DFT results

We ran r2SCAN with the coupling to phonons on scandium magnesium carbide (Sc₃MgC₄) [Immm, no. 71] and found that its Sommerfeld coefficient γ (r2SCAN, SOC-corrected where applicable) is 5.86 mJ/(mol K²).
When Na2Zn2BiAs [P-4m2] is calculated with SevenNet-l3i5 (machine-learned potential), the heat of formation is -0.2 eV per atom.
We ran r2SCAN on ScCu2Zn [P63/mmc] and found that its average Bader volume of Sc is 11.1 Å^3, its average Bader volume of Cu is 16.6 Å^3 and its average Bader volume of Zn is 15.9 Å^3.
We ran r2SCAN on zirconium thallium oxide (Zr₃TlO) [Cmcm, no. 63] and found that its V/N is 19 A^3/atom.
We ran r2SCAN on CaNi₄SbAs₂ [P4/mmm, no. 123] and found that its As-site V_zz is 15.1 ×10²¹ V/m², its asymmetry parameter of the electric field gradient at As is 0.00, its size of the As NMR quadrupolar coupling C_Q is 114 MHz and its highest-frequency As NQR line is 56.9 MHz.
When amorphous 59ZnO–41SnO₂ (mol%) is calculated with r2SCAN+rVV10 (remark: a learned potential made the glass), the mass density (ρ) is 6.145 g/cm³, the E-modulus is 110.284 GPa, the ⟨CN_cation⟩ is 4.968, the mean nearest-neighbour bond distance is 2.027 angstrom and the ΔE_form is -1.668 eV per atom.
When Na2CO3 [C2/m] is calculated with GW (G₀W₀@r2SCAN), the theoretical min. direct gap is 8.06 eV, the Z factor at the valence band edge is 0.81 and the spectral weight of the quasiparticle peak at the CBM is 0.88.
We ran HSE06+D3 on copper antimony ditelluride [Pnma, no. 62] and found that its magnetic moment per atom is 0.0 Bohr magnetons per atom.
We ran r2SCAN with HSE06 band edges on V_Mo in scheelite-type strontium molybdate [I4₁/a, no. 88] (at the allowed chemical potentials that minimize its formation energy) and found that its defect formation energy at the valence band maximum (q = +2) is 1.08 eV, its defect formation energy at the valence band maximum (q = +1) is 2.36 eV, its defect formation energy at the valence band maximum (q = 0) is 5.51 eV, its defect formation energy at the valence band maximum (q = -1) is 8.60 eV and its defect formation energy at the valence band maximum (q = -3) is 16.07 eV.
When Br_Se in LiGeSe₂ [P-1, no. 2] (2i Wyckoff site with reduced coordinates (0.26, 0.66, 0.07)) is calculated with r2SCAN with HSE06 band edges (remark: further charges may be stable), the (+/-) defect level above the top of the valence band is 1.37 eV and the (+/-) defect level below the bottom of the conduction band is 0.69 eV.
When AlN(0001) covered by ErSb is calculated with r2SCAN, the specific interfacial energy is 1.56 J m-2.
When hafnium tantalum boride (Hf₂TaB₆) [P6/mmm, no. 191] is calculated with r2SCAN, the avg. Bader charge (Hf) is 1.68 e, the avg. Bader charge (Ta) is 1.49 e and the avg. Bader charge (B) is -0.81 e.